Formula	Space group	System	Method	Result
ordered MgSe0.8S0.2	Immm	at a temperature of 300 K	DFT-r2SCAN	lattice thermal conductivity along the a axis 6.4 W m-1 K-1; b-axis lattice thermal conductivity 5.6 W m-1 K-1; lattice thermal conductivity κl in the c direction 5.1 W m-1 K-1
calcium chlorite (Ca(ClO2)2)	Ccce	at a temperature of 300 K	r²SCAN+rVV10	κL 4.1 W m-1 K-1; isotopically pure lattice thermal conductivity 4.2 W m-1 K-1; κL at 100 nm grain size 3.3 W m-1 K-1; lattice contribution to the thermal diffusivity 1.8 mm²/s; volumetric specific heat at constant volume 2.32 MJ/(m³ K); heat-capacity-weighted anharmonic phonon linewidth as a percentage of frequency 2.3
calcium gallate (CaGa2O4)	P2_1/c	at a temperature of 600 K	DFT-r2SCAN	κL 1.5 W m-1 K-1; isotopically pure lattice thermal conductivity 1.5 W m-1 K-1; κL at 100 nm grain size 1.4 W m-1 K-1; lattice contribution to the thermal diffusivity 0.52 mm²/s; volumetric specific heat at constant volume 2.89 MJ/(m³ K); heat-capacity-weighted anharmonic phonon linewidth as a percentage of frequency 6.1
strontium peroxide (SrO2)	C2/c	at a temperature of 300 K	DFT-r2SCAN	lattice thermal conductivity along the a axis 3.8 W m-1 K-1; b-axis lattice thermal conductivity 3.6 W m-1 K-1; lattice thermal conductivity κl in the c direction 3.5 W m-1 K-1
lithium metagermanate (Li2GeO3)	Cmc2_1	at a temperature of 600 K	DFT-r2SCAN	κL 6.0 W m-1 K-1; isotopically pure lattice thermal conductivity 6.0 W m-1 K-1; κL at 100 nm grain size 4.5 W m-1 K-1; lattice contribution to the thermal diffusivity 1.7 mm²/s; volumetric specific heat at constant volume 3.55 MJ/(m³ K); heat-capacity-weighted anharmonic phonon linewidth as a percentage of frequency 3.7
BiNiIrO6	P42nm	at 300 K	r²SCAN+U	κL 11 W m-1 K-1; isotopically pure lattice thermal conductivity 12 W m-1 K-1; κL at 100 nm grain size 6.4 W m-1 K-1; lattice contribution to the thermal diffusivity 4.2 mm²/s; volumetric specific heat at constant volume 2.72 MJ/(m³ K); heat-capacity-weighted anharmonic phonon linewidth as a percentage of frequency 1.2
BiMnO5As	P-1	at a temperature of 600 K	r²SCAN+U	κL 1.7 W m-1 K-1; isotopically pure lattice thermal conductivity 1.7 W m-1 K-1; κL at 100 nm grain size 1.4 W m-1 K-1; lattice contribution to the thermal diffusivity 0.60 mm²/s; volumetric specific heat at constant volume 2.75 MJ/(m³ K); heat-capacity-weighted anharmonic phonon linewidth as a percentage of frequency 5.9